First-principles data

NaZr2CO2 (space group P-3m1) by r2SCAN -> unit cell volume (6 atoms) 75.48 Å³
AgCrF5 (silver chromium fluoride) (space group P2_1/c) by PBE+U -> cell volume V (Z = 4) 402.6 Å³, volume per atom 14.38 Å³
Ca3Al2O6 (space group R3) by r²SCAN+rVV10 -> volume of the unit cell (hexagonal axes) 1349 Å³, number of formula units Z 9, volume per atom 13.63 Å³
AgCuO2 (space group P63/mmc) by r2SCAN -> unit cell volume 93.60 Å³, number of formula units Z 2, volume per atom 11.70 Å³
chalcopyrite-type zinc germanium phosphide by r2SCAN -> cell volume V 318.2 Å³, number of atoms in the cell 16, volume per atom 19.89 Å³
AgScS2 (silver scandium sulfide) (space group P-4m2) by r²SCAN+SOC -> unit cell volume 96.38 Å³, number of formula units Z 1
LuScCu2O2Te2 (space group P4mm) by PBEsol -> volume of the unit cell 135.0 Å³, number of formula units Z 1
Ba2SrScTi2O9 (space group P-3m1) by PBEsol -> unit-cell volume (Z = 1) 193.5 Å³
FeCo2Ni4 (space group R-3m) by PBEsol -> cell volume (hexagonal axes) 220.3 Å³, number of atoms in the cell 21, volume per atom 10.49 Å³
Au2InGa2 (space group P63/mmc) by PET-OMAD-S (machine-learned potential) -> unit-cell volume 198.6 Å³, number of atoms in the cell 10
PbB2ZrO6 (space group R-3) by HSE06 -> cell volume V (hexagonal axes) 374.1 Å³, number of formula units Z 3
Sc2MoC3 (scandium molybdenum carbide) (space group Pbam) by r2SCAN -> unit-cell volume (Z = 4) 287.3 Å³, volume per atom 11.97 Å³
Lu3InO6 (space group R-3) by MACE-MPA-0 (machine-learned potential) -> unit cell volume (hexagonal axes, 60 atoms) 831.1 Å³, volume per atom 13.85 Å³
Ba2HfS4 (barium hafnium sulfide) (space group I4/mmm) by PBEsol -> unit-cell volume 372.9 Å³, number of formula units Z 2, volume per atom 26.64 Å³
V3Mo2Rh intermetallic (space group P4/mmm) by r2SCAN -> conventional cell volume 84.48 Å³, number of formula units Z 1
La4Au3In intermetallic (space group Pmm2) by r2SCAN -> unit cell volume (8 atoms) 231.3 Å³
BaPbHfZrO6 (space group Pmmm) by SevenNet-l3i5+D3(BJ) (machine-learned potential) -> conventional cell volume 146.6 Å³, number of formula units Z 1
SnCo3Ge2 (tin cobalt germanide) (space group P6/mmm) by PET-OMat-S (machine-learned potential) -> unit cell volume 88.88 Å³, number of atoms in the cell 6, volume per atom 14.81 Å³
Hf3ScN (hafnium scandium nitride) (space group Cmcm) by PBEsol -> unit cell volume (Z = 4) 359.2 Å³
USi3 (uranium trisilicide) (space group Pm-3m) by MACE-MPA-0 (a learned potential that was trained on PBE), at its own relaxed structure and not DFT's -> unit-cell volume (4 atoms) 65.32 Å³, volume per atom 16.33 Å³
RbCdAs (space group P4/nmm) by SevenNet-0 (machine-learned potential) -> cell volume V 188.5 Å³, number of formula units Z 2
Hf2PdGa intermetallic (space group Fm-3m) by LDA -> conventional cell volume 278.9 Å³, number of atoms in the cell 16, volume per atom 17.43 Å³
LiY2AuO2Te2 (space group P-4m2) by HSE06 -> volume of the conventional unit cell 157.6 Å³, number of atoms in the cell 8
YbNiGa intermetallic (space group Pnma) by r2SCAN -> conventional cell volume (Z = 4) 208.4 Å³